Computed values

crystal & space group & method & result \\
\hline
La3 Ni6 Zn5 & Immm & DFT (r2SCAN) & shear modulus 25 GPa; Young's modulus 70 GPa \\
Cu2 La1 Mg1 Zn1 & I-4m2 & DFT (r2SCAN) & shear modulus 20.5 GPa; Young's modulus 55.8 GPa; Poisson ratio 0.36; density 6.11 g/cm³; hydrostatic bulk modulus 68.4 GPa; universal anisotropy index 1.1 \\
Ba1 Fe1 K1 O3 & Cmce & r2SCAN+U & shear modulus 23.4 GPa; Young's modulus 61.9 GPa; Poisson ratio 0.32; density 4.33 g/cm³; hydrostatic bulk modulus 58.2 GPa; universal anisotropy index 0.47 \\
Al1 C1 N1 Si1 & Pmn21 & r2SCAN+rVV10 & shear modulus 160 GPa; Young's modulus 386 GPa \\
Cu3 Fe1 Ga1 O9 Rh3 & P3m1 & r2SCAN+U & shear modulus 51 GPa; Young's modulus 140 GPa \\
TiNiIrGa & I-4m2 & DFT (r2SCAN) & shear modulus 82.9 GPa; Young's modulus 220 GPa; Poisson ratio 0.33; density 11.4 g/cm³; hydrostatic bulk modulus 216 GPa; universal anisotropy index 1.3 \\
La2 Sn7 Y1 & Cmmm & DFT (r2SCAN) & shear modulus 30.3 GPa; Young's modulus 77.5 GPa; Poisson ratio 0.28; density 7.04 g/cm³; hydrostatic bulk modulus 57.6 GPa; universal anisotropy index 0.54 \\
Ga2 P2 Sr1 & R-3m & r2SCAN+rVV10 & shear modulus 50 GPa; Young's modulus 121 GPa \\
MgGaAlTe2Se2 & C2 & r2SCAN+rVV10 & shear modulus 19.3 GPa; Young's modulus 49.1 GPa; Poisson ratio 0.28; density 4.44 g/cm³; hydrostatic bulk modulus 36.3 GPa; universal anisotropy index 1.3 \\
HoSc2Mn9 & R-3m & DFT (r2SCAN) & shear modulus 53 GPa; Young's modulus 123 GPa \\
KNaTeS2 & Cmc21 & r2SCAN+rVV10 & shear modulus 14 GPa; Young's modulus 36 GPa \\
cubic perovskite BaPaO3 & - & DFT (r2SCAN) & shear modulus 55.6 GPa; Young's modulus 145 GPa; Poisson ratio 0.31; density 7.64 g/cm³; hydrostatic bulk modulus 125 GPa; universal anisotropy index 0.52 \\